Crystal, Symmetry, Theory, Result
Nd2Mn3CuGe4, P-4m2, DFT (r2SCAN), unit cell volume 186.4 Å³; number of formula units Z 1
Ca2ScSbO6, P21/c, DFT (r2SCAN), volume of the conventional unit cell 243.4 Å³; number of atoms in the cell 20; volume per atom 12.17 Å³
Pb3Se4, P2, r²SCAN+rVV10, unit-cell volume 1811 Å³; number of atoms in the cell 63
ScZnInO₄, "R3m, rhombohedral", DFT-PBEsol, "unit cell volume (hexagonal axes, 21 atoms) 264.6 Å³"
La₂Gd₄O₉, "C2/m, monoclinic", hybrid DFT (HSE06), conventional cell volume 458.1 Å³; number of atoms in the cell 30
ScBiO3, C2/m, r²SCAN+D3(BJ), volume of the unit cell 282.1 Å³; number of formula units Z 4
CdZn₂As₂, "R3̄m, rhombohedral", rev-vdW-DF2, "cell volume (hexagonal axes, Z = 3) 309.7 Å³"
Cs₂Ba₄CuZn₄Ge₄Si₂₅, "P1, triclinic", DFT (r2SCAN), cell volume 866.4 Å³; number of formula units Z 1
Hf₂Ti₄PdSb, "Pm, monoclinic", SG4, unit-cell volume 141.0 Å³; number of atoms in the cell 8; volume per atom 17.63 Å³
CaMgTi₂O₆, "Pmn2₁, orthorhombic", DFT (r2SCAN), unit-cell volume 210.9 Å³; number of atoms in the cell 20; volume per atom 10.55 Å³
Zr2InN, P63/mmc, DFT (r2SCAN), unit cell volume 139.8 Å³; number of formula units Z 2
In₅GaNAs₅, "Cm, monoclinic", DFT-PBEsol, cell volume V 593.5 Å³; number of formula units Z 2
Si₃GeC₄, "P3m1, trigonal", PET-MAD-S 1.6 (machine-learned potential), volume of the unit cell (8 atoms) 85.96 Å³
TiTa3Zr2N6, R32, r²SCAN+SOC, "cell volume (hexagonal axes, Z = 3) 391.0 Å³"
Nd₄InSbS₉, "P4₃2₁2, tetragonal", DFT (r2SCAN), volume of the conventional unit cell (120 atoms) 2921 Å³
Mg2ZrAlB8, P6/mmm, DFT (r2SCAN), unit cell volume 113.9 Å³; number of formula units Z 1
CsCuF₆, "R3̄m, rhombohedral", hybrid DFT (HSE06), unit cell volume (hexagonal axes) 450.7 Å³; number of formula units Z 3
MgTaIr₂, "I4/mmm, tetragonal", DFT (r2SCAN), unit cell volume (Z = 2) 123.1 Å³
Ba₂MnRuO₆, "C2/m, monoclinic", r²SCAN+U, unit cell volume 800.4 Å³; number of formula units Z 6; volume per atom 13.34 Å³
Li₄CuNCl₂, "Immm, orthorhombic", DFT (r2SCAN), volume of the conventional unit cell 249.1 Å³; number of atoms in the cell 16; volume per atom 15.57 Å³
PtRh2Co3, P1, DFT-PBEsol, unit cell volume (Z = 1) 74.88 Å³; volume per atom 12.48 Å³
La₂NiRh₃Ga₄, "P4̄m2, tetragonal", DFT (r2SCAN), cell volume (Z = 1) 185.1 Å³; volume per atom 18.51 Å³
Li3Ga, Fm-3m, r²SCAN-L, unit-cell volume (Z = 4) 248.0 Å³
Sc4NCl5, C2/m, vdW-DF3-opt2, cell volume (Z = 2) 372.6 Å³